[r²SCAN+U] Al2CoLa3O9 [P-3m1, trigonal]: mean electron effective mass = 2.00 m_e
[evGW0 from r²SCAN] AlGeSe3 [P-31m, trigonal]: least direct gap by evGW0 = 2.98 eV
[DFT-r2SCAN] Ga2Au5Ca [Immm, orthorhombic]: width of hyperbolic range = 0.00 eV, mean interband ε2 from 800 to 2500 nm = 42
[HSE12] InZnAgAu [F-43m, cubic]: bulk modulus = 96 GPa
[DFT-HSE06] AgCuAl2S4 [I-42m]: electronic permittivity = 5.28, refractive index = 2.30, birefringence = 0.068, reflectance below the gap = 0.155, electronic polarisability = 22.1 Å³ per formula unit
[optPBE-vdW] InRhV [P4/nmm, tetragonal] (remark: doubtful): density of states within about 0.4 eV of the Fermi level = 0.816 states/eV per atom
[DFT-HSE06] a-O0.6Zn0.2Sn0.2, Cl in an interstitial position (remark: this method missed its lab check; a learned potential made the glass; only 2 of 6 sites gave a value): standard deviation over sites of the vertical level above valence band (charge 0 to +1) = 0.21 eV, standard deviation over sites of the vertical level above valence band (charge -1 to 0) = 0.10 eV
[MACE-MPA-0 (machine-learned potential)] PdPtMgGe [Pmmm, orthorhombic]: shear modulus (Hill average) = 31.25 GPa, Young's modulus (Hill average) = 85.97 GPa, Poisson's ratio (Hill average) = 0.376, longitudinal speed of sound in a polycrystal = 3.835 km/s, transverse speed of sound in a polycrystal = 1.712 km/s, elastic Debye temperature = 230.6 K